We ran r²SCAN on La3 Sc1 Sn2 (space group No. 71) and found that its cell volume (12 atoms) is 387.2 Å³ and its volume per atom is 32.27 Å³.
When Au1 Br6 Cs2 Tl1 (space group No. 225) is calculated with PET-OMAD-S (machine-learned potential), the cell volume is 1348 Å³ and the number of atoms in the cell is 40.
When Ho1 In1 Pd1 (space group No. 189) is calculated with r²SCAN, the cell volume is 192.5 Å³, the number of atoms in the cell is 9 and the volume per atom is 21.39 Å³.
We ran MACE-MPA-0 (machine-learned potential) on orthorhombic silver aluminum oxide and found that its cell volume is 212.4 Å³ and its number of atoms in the cell is 16.
We ran r²SCAN on Ni5Si2B (space group I4/mcm) and found that its cell volume (Z = 4) is 321.6 Å³ and its volume per atom is 10.05 Å³.
When Al5 W3 (space group No. 47) is calculated with r²SCAN, the cell volume is 120.3 Å³, the number of atoms in the cell is 8 and the volume per atom is 15.04 Å³.
When Al1 As1 Se1 Si1 (space group No. 156) is calculated with r2SCAN+rVV10, the cell volume (4 atoms) is 96.04 Å³ and the volume per atom is 24.01 Å³.
When B1 Cl2 K1 Mg2 O3 (space group No. 155) is calculated with HSE06, the cell volume (hexagonal axes) is 583.8 Å³, the number of atoms in the cell is 27 and the volume per atom is 21.62 Å³.
When Ag2 Cl6 Cu1 Pd1 (space group No. 1) is calculated with r2SCAN+rVV10, the cell volume is 223.1 Å³ and the number of formula units Z is 1.
When Mo1 S2 Se4 Sn2 (space group No. 164) is calculated with rev-vdW-DF2, the cell volume is 207.5 Å³ and the number of atoms in the cell is 9.
When NiAs-type vanadium monophosphide is calculated with r²SCAN, the cell volume is 55.96 Å³ and the number of formula units Z is 2.
We ran r²SCAN on cochromite (cobalt(II) chromite) (remark: not the ground state) and found that its cell volume is 583.4 Å³ and its number of formula units Z is 8.